Compound  Symmetry  System  Theory  Remark  Result
Pt5Sb3  Pbam, #55  (021) face  r2SCAN  -  surface energy σ 0.42 J/m2
rutile O2Sn  -  -  r2SCAN, harmonic  -  highest r2SCAN phonon frequency 764 1/cm; lowest wavenumber of the cell-doubling phonons calculated with r2SCAN (negative if imaginary) 83 1/cm; high-to-low edge ratio of the lowest-lying vibrational band gap at the r2SCAN level (1 if no gap opens) 1.2; volumetric heat capacity at 298 K in the harmonic approximation (r2SCAN) 2.528 MJ/(m³·K)
Ca2CuAg  P4/mmm  -  r2SCAN  -  worst-axis ρ0λ 10.0 ×10⁻¹⁶ Ω m²
Ru7B3 (10-10) [P63mc]/GeSe (100) [Pnma]  -  -  r2SCAN+rVV10  this method failed a lab check: work of separation  work of separation per unit area 2.64 J/m2
P2S3Sc6  C2/m, #12  -  r2SCAN  -  ΔHf -1.81 eV atom⁻¹
AcF6Ga  R-3m, #166  at p = 16 GPa  HSE06+BSE  -  binding energy of the first direct exciton 1.201 eV; real part of the complex refractive index at 589 nm with excitonic effects 1.654
Pb(111) on SiO2(110) (rutile structure)  -  -  r2SCAN+rVV10  -  interlayer distance at the interface 2.66 Å
K3Ce2DySe6  C2/m  -  r2SCAN+rVV10  -  NN Dy–Se separation 2.89 Å; NN Ce–Se separation 2.98 Å; NN K–Se separation 3.28 Å